Simulation summary

formula	space group	theory	result
BaMgAu2V2O8	P-3	PBEsol	conventional cell volume 188.9 Å³; number of atoms in the cell 14
Ca2Sn3Al	Cm	HSE06	unit cell volume 323.2 Å³; number of atoms in the cell 12; volume per atom 26.93 Å³
FeCoPt	P3m1, No. 156	CHGNet 0.3.0 (machine-learned potential)	unit cell volume (Z = 1) 38.64 Å³
dolomite CaMg(CO3)2	R-3	r2SCAN+D4	unit cell volume (hexagonal axes, Z = 3) 318.6 Å³
SrPdIn	C2/m, No. 12	HISS	volume of the conventional unit cell (Z = 4) 312.1 Å³; volume per atom 26.01 Å³
Rb2AgCl7	I4/mmm, No. 139	TM	cell volume V (20 atoms) 570.5 Å³; volume per atom 28.52 Å³
Zr2NiAl8	P4/mmm	r2SCAN	unit cell volume 180.8 Å³; number of atoms in the cell 11; volume per atom 16.44 Å³
NbTi6Mo	P4/mmm, No. 123	SevenNet-l3i5 (machine-learned potential)	volume of the conventional unit cell 134.4 Å³; number of atoms in the cell 8
FrLi2P	Pmmn, No. 59	PET-MAD-S 1.6 (machine-learned potential)	conventional cell volume 205.5 Å³; number of formula units Z 2
ScInGa2O6	R3, No. 146	PET-OMat-S (machine-learned potential)	unit cell volume (hexagonal axes, Z = 3) 337.9 Å³; volume per atom 11.26 Å³
HfAs2O6F2	P-3m1, No. 164	rVV10	volume of the unit cell 164.5 Å³; number of atoms in the cell 11
YNiGe2	Cmcm	r2SCAN	cell volume 281.4 Å³; number of atoms in the cell 16; volume per atom 17.59 Å³
Li4Sn	C2/m, No. 12	r2SCAN+rVV10	volume of the unit cell 178.0 Å³; number of atoms in the cell 10; volume per atom 17.80 Å³
LaIrSi3	I4mm, No. 107	PBEsol	cell volume (10 atoms) 177.7 Å³
ZrAuAl2	Cmcm, No. 63	PET-OMat-S (machine-learned potential)	unit cell volume (16 atoms) 288.4 Å³
ZnCd7SeTe7	Pmm2, No. 25	HSE06	volume of the conventional unit cell (16 atoms) 539.6 Å³; volume per atom 33.72 Å³